Computed values

Compound & Symmetry & Case & Theory & Remark & Result \\
\hline
(110)-oriented orthorhombic HgCd2Te2Se surface & Cmc2_1 & HgCdTeSe termination above Cd & r²SCAN+rVV10 & - & outer atoms move out from slab middle (Te) 0.23 Å; outer atoms move out from slab middle (Cd) -0.57 Å; outer atoms move out from slab middle (Hg) -0.52 Å; outer atoms move out from slab middle (Se) 0.09 Å \\
rhombohedral AuInS2 & R-3m & 600 K & r2SCAN meta-GGA & - & lattice thermal conductivity (a) 3.2 W/(m K); lattice thermal conductivity (b) 3.2 W/(m K); lattice thermal conductivity (c) 7.3 W/(m K) \\
C24H14O & P21 & - & r²SCAN+rVV10 shifted to the HSE06 gap & - & refractive index at 589 nm (at 31° from c) 2.22; refractive index at 589 nm (along b) 2.29; refractive index at 589 nm (at 20° from a) 2.54 \\
perovskite dysprosium chromite & - & 300 K & r²SCAN+U & - & lattice thermal conductivity 9.5 W/(m K); isotopically pure lattice thermal conductivity 9.5 W/(m K); lattice thermal conductivity in 100 nm grains 5.1 W/(m K); lattice thermal diffusivity 3.3 mm²/s; isochoric heat capacity 2.89 MJ/(m³ K); heat capacity weighted anharmonic linewidth percent of frequency 1.4 \\
crystalline TaN in contact with amorphous Al2O3, interfacial oxygen 4.5 nm⁻² & - & - & r2SCAN meta-GGA & a learned potential made the glass & work function of the parted electrode 6.131 eV \\
orthorhombic SrGeO3 (strontium germanate) & P2_12_12_1 & - & r2SCAN meta-GGA & - & bulk over shear modulus 1.99; longitudinal sound speed 4.62 km/s; transverse sound speed 2.54 km/s; mean sound speed 2.83 km/s; Debye temperature 341 K; minimum lattice thermal conductivity 0.89 W/(m K) \\
Kr & P63/mmc & - & r²SCAN+D4 & - & hole mass (harmonic mean over directions) 2.237 m_e \\
KVAsI6 & P312 & - & r²SCAN + spin-orbit coupling & - & orbital moments (spins along [120], V) 0.011 μB \\
monoclinic NiSn(SO4)2 & C2/m & - & r²SCAN+U & - & mean field temperature 9.1 K; Curie Weiss temperature -9.2 K; magnon bandwidth 2.4 meV; fastest magnon speed 1.9 km/s \\
tetragonal MgZr5Ru4 & P4/mmm & - & r2SCAN meta-GGA & metallic, and in good metals electrons carry most of the heat & bulk over shear modulus 1.98; longitudinal sound speed 5.30 km/s; transverse sound speed 2.91 km/s; mean sound speed 3.25 km/s; Debye temperature 368 K; minimum lattice thermal conductivity 0.90 W/(m K) \\
trigonal Rb2PtF6 (rubidium hexafluoroplatinate(IV)) & P-3m1 & - & r2SCAN meta-GGA & - & r2SCAN gap without the coupling 3.24 eV \\
tetragonal GaAsSe4 & I-4 & temperature: 900, bands: hse06, carriers: electrons, doping: 19 & strained cells' stresses (r²SCAN+rVV10) & - & longitudinal modulus, as AMSET was given it 42 GPa \\
HgCdZn & I4mm & - & r²SCAN+rVV10 & - & volume 19.8 Å³/atom \\
C19H18N2 & P-1 & - & r²SCAN+rVV10 & - & mean Bader basin volume (C) 10.2 Å³; mean Bader basin volume (H) 6.9 Å³; mean Bader basin volume (N) 16.5 Å³ \\
trigonal GaAlBAs3 & P3m1 & at p = 2.5 GPa & r2SCAN meta-GGA & - & lattice constant a 3.769 Å; lattice constant c 9.394 Å; density 4.773 g/cm³; mean distance to the nearest neighbour 2.250 Å; shortest distance from Al to its first shell of neighbours 2.368 Å; longest distance from Al to its first shell of neighbours 2.412 Å \\
tetragonal YIrAl5 & P4/mmm & - & PBEsol + spin-orbit coupling & - & highest phonon energy 50 meV \\
cubic Co2MnIn & Fm-3m & - & DFT-LDA & - & lowest optical phonon at the zone centre (negative if imaginary) 204.0 cm⁻¹ \\
P-3m1 Ni2In3(01-11) on Imma Zn2SnO4(100) [spinel (110)] & - & - & r²SCAN+rVV10 with HSE06 band edges & this method failed a lab check: a barrier's change between two metals on one substrate & electron barrier -0.0604 eV; hole barrier 2.88 eV \\
tetragonal Y2Pd3ZnSi4 & P-4m2 & (001) plane strained biaxially by -1% & HSE06 hybrid DFT & doubtful & energy relative to the unstrained cell 0.956 meV/atom \\
(10-10)-oriented trigonal CaIr2P2 surface & P3_221 & P termination above Ca, from the bulk band edges & r2SCAN meta-GGA & - & surface electron affinity 3.44 eV \\
trigonal Co2RuIr2 & P-3m1 & - & r2SCAN meta-GGA & - & states at the Fermi level per eV per atom of its element (Co 3d) 0.63; states at the Fermi level per eV per atom of its element (Ru 4d) 1.09; states at the Fermi level per eV per atom of its element (Ir 5d) 0.72 \\
zinc-blende GaAs & F-43m & Ti on Ga's site, in the growth that favours it most & r²SCAN with HSE06 band edges & - & formation energy with Fermi level in mid gap 1.73 eV \\
monoclinic CaCrF5 & C2/c & 300 K & r²SCAN+U & - & frequency below which heat is carried (50%) 79 cm-1; frequency below which heat is carried (90%) 359 cm-1 \\
cubic Ga3Ge & Fm-3m & - & r2SCAN meta-GGA & - & unscreened plasma energy of free electrons 12.23 eV; lowest plasmon 14.68 eV; plasmonic quality −ε1/ε2 at 633 nm 2.8; sunlight absorbed by an opaque piece 8 %; daylight through a 10 nm film 7 %; mean interband ε2 from 800 to 2500 nm 58 \\
triclinic SbOF3 & P-1 & 300 K & r²SCAN+rVV10 & - & cubic forces at classical thermal displacements percent of harmonic 15; four phonon percent of heat carrying phonons scattering 27; tunnelling percent of conductivity 17 \\
tetragonal ZnAs2O4 (zinc metaarsenite) & P4_2/mbc & - & a calculation of effective masses (r²SCAN on HSE06's structure, without spin-orbit coupling) & - & distance from the electrons' edge to the other spin's 0.00 eV; electrons' distance to the next band at their edge 0.22 eV; holes' least distance to the next band, among the states near their edge 0.00 eV; hole mass in the lightest direction 1.21 mₑ; hole mass in the heaviest direction 2.38 mₑ; distance from the holes' edge to the other spin's 0.00 eV \\
(11-20)-oriented rhombohedral SrMg2Rh surface & R3m & 9.2 Å thin film & HISS & doubtful: it includes the strain energy of another functional's geometry & surface energy 0.73 J/m2 \\
tetragonal TaNi6Ga & P4/mmm & - & r2SCAN meta-GGA & - & calculated band gap 0.00 eV \\
tetragonal TaPd9InGa & I4/mmm & - & r2SCAN meta-GGA & - & density of states within about 0.4 eV of the Fermi level 0.394 states/eV per atom; energy of mixing from TaPd9Ga2 and TaPd9In2 in the I4/mmm structure 2.522 meV/atom \\
orthorhombic BiAuO3 & Cmcm & - & r2SCAN meta-GGA & - & electrons per atom (filled shells, Bi 6s) 1.9; band centre from the valence band top (filled shells, Bi 6s) -9.27 eV; electrons per atom (filled shells, Bi 6p) 1.3; band centre from the valence band top (filled shells, Bi 6p) -4.46 eV; electrons per atom (filled shells, Au 5d) 8.8; band centre from the valence band top (filled shells, Au 5d) -4.49 eV \\
triclinic KRhHCl6 & P1 & - & r²SCAN+rVV10 shifted to the HSE06 gap & - & refractive index at long wavelengths 2.37; electronic permittivity 5.64; birefringence at long wavelengths 0.813; birefringence at 589 nm 1.399; onset of direct absorption at 1 per μm 1.37 eV \\
BaGaGe & P-6m2 & - & r²SCAN+D3(BJ) & - & density of states within about 0.4 eV of the Fermi level 0.438 states/eV per atom \\